## K2CuPt2O6 (space group #12)
r2SCAN results
ρ_calc: 6.83 g/cc

## K2C2O4 (space group Pbam)
r2SCAN results
ρ_calc: 2.44 g/cc
energy relative to competing phases: 33 meV/atom
atomisation energy per atom: 5.20 eV per atom

## Sr3NiPd8 (space group R3m)
r2SCAN results
ρ_calc: 8.50 g/cc
energy relative to competing phases: 39 meV/atom
atomisation energy per atom: 4.06 eV per atom
density of states at the Fermi level: 0.58 per eV per atom

## amorphous Si54Zn29Ge17 oxide
r2SCAN+rVV10 results
remark: a learned potential made the glass
volumetric mass density: 3.186 g/cc
E: 61.9 GPa
mean cation coordination number: 4.01
mean nearest-neighbour bond distance: 1.749 Å
formation energy E_f: -2.41 eV per atom

## KSbTe2 (space group R-3m)
r2SCAN+rVV10 results
ρ_calc: 4.93 g/cc
energy relative to competing phases: -12 meV/atom
atomisation energy per atom: 2.79 eV per atom

## Ce2SbO2 (space group #139)
r2SCAN results
ρ_calc: 6.92 g/cc

## Ba2WS5 (space group #63)
r2SCAN results
ρ_calc: 4.67 g/cc
energy relative to competing phases: 34 meV/atom
atomisation energy per atom: 4.89 eV per atom

## Na2Be2Ni7ScAl12O36 (space group #6)
r2SCAN results
ρ_calc: 4.32 g/cc
energy relative to competing phases: 48 meV/atom
atomisation energy per atom: 5.61 eV per atom

## Ge38Sb6Te29Se27 glass
r2SCAN+rVV10 results
remark: a learned potential made the glass
volumetric mass density: 5.162 g/cc
E: 26.222 GPa
⟨CN⟩: 2.833
mean nearest-neighbour bond distance: 2.590 Å
formation energy E_f: -0.051 eV per atom

## Y4ZrSi (space group #57)
r2SCAN results
ρ_calc: 4.62 g/cc
energy relative to competing phases: 60 meV/atom
atomisation energy per atom: 4.79 eV per atom
density of states at the Fermi level: 0.73 per eV per atom

## bismuth orthovanadate (space group #15)
r2SCAN results
ρ_calc: 7.31 g/cc
energy relative to competing phases: 80 meV/atom
atomisation energy per atom: 5.09 eV per atom
experimental value: BiVO4 (pucherite, Pbcn): density 6.69 g/cm³

## Pt3AgP (space group #12)
r2SCAN results
ρ_calc: 14.4 g/cc

## Pt2ZrO6 (space group #136)
r2SCAN results
ρ_calc: 9.18 g/cc
energy relative to competing phases: 68 meV/atom
atomisation energy per atom: 5.38 eV per atom

## AgMg2GaTe4 (space group #121)
r2SCAN results
ρ_calc: 4.75 g/cc
energy relative to competing phases: 13 meV/atom
atomisation energy per atom: 2.96 eV per atom

## CsAgO2 (space group #47)
HSE06 results
ρ_calc: 5.682 g/cc
avg. NN distance rNN: 2.303 Å
length of lattice vector a: 3.141 Å
cell length b: 4.117 Å
unit-cell edge length c: 6.165 Å
average Cs-site bond length (10 nearest neighbors): 3.154 Å

## MgAuIn (space group #216)
r2SCAN results
ρ_calc: 8.31 g/cc
energy relative to competing phases: -37 meV/atom
atomisation energy per atom: 2.97 eV per atom
density of states at the Fermi level: 0.38 per eV per atom

## CsCu3S2 (space group #164)
r2SCAN results
ρ_calc: 3.93 g/cc
energy relative to competing phases: -36 meV/atom
atomisation energy per atom: 3.66 eV per atom

## cubic arsenic(III) oxide
r2SCAN results
ρ_calc: 3.72 g/cc
energy relative to competing phases: -114 meV/atom
atomisation energy per atom: 4.11 eV per atom
experimental value: density 3.865 g/cm³ (cubic), cohesive energy 4.1007 eV per atom (arsenolite, 0 K)

## Cu6ThO8 (space group #225)
r2SCAN+U results
ρ_calc: 5.88 g/cc
energy relative to competing phases: 120 meV/atom

## Dy2InSe (space group #194)
r2SCAN results
ρ_calc: 8.12 g/cc
energy relative to competing phases: 63 meV/atom
density of states at the Fermi level: 0.59 per eV per atom

## La2AlO4 (space group #139)
r2SCAN results
ρ_calc: 6.86 g/cc
energy relative to competing phases: 106 meV/atom
atomisation energy per atom: 6.65 eV per atom
density of states at the Fermi level: 0.27 per eV per atom

## NbCu4 (space group #51)
r2SCAN results
ρ_calc: 9.06 g/cc
energy relative to competing phases: 14 meV/atom
atomisation energy per atom: 4.40 eV per atom
density of states at the Fermi level: 0.30 per eV per atom

## Sb40Se31Te29 glass
r2SCAN+rVV10 results
remark: a learned potential made the glass
volumetric mass density: 5.550 g/cc
E: 20.569 GPa
⟨CN⟩: 2.624
mean nearest-neighbour bond distance: 2.775 Å
formation energy E_f: -0.098 eV per atom

## Sb2N2S3F12 (space group C2)
r2SCAN+rVV10 results
ρ_calc: 3.49 g/cc
energy relative to competing phases: 88 meV/atom
atomisation energy per atom: 3.54 eV per atom